Computed values

GaSb(110)/AlSb(110) heterojunction by r2SCAN+rVV10 → valence offset (film less substrate) 0.43 eV [lab value: the interface of GaSb with AlSb: valence band offset = 0.4 eV (GaSb's edge is the higher, superlattice)]